Calculated properties

TlPSe2S in Immm / r²SCAN+rVV10 / hole effective mass along a: 0.41 m_e / m_h* along c: 2.6 m_e / hole effective mass along b: 18 m_e
AcAlTeO6 in P-31c / r2SCAN / ab-plane hole mass: 2.7 m_e / m_h* along c: 4.5 m_e
NaSrScF6 in P-31c / r2SCAN / ab-plane hole mass: 46 m_e / m_h* along c: 15 m_e
CoAs2Te2O10 in P-1, no. 2 / r²SCAN+U / hole mass 19° off the a-axis: 8.0 m_e / hole effective mass m_h* at 13° to the [1−1−1] axis: 11 m_e / hole effective mass m_h* at 14° to the [01−1] axis: 29 m_e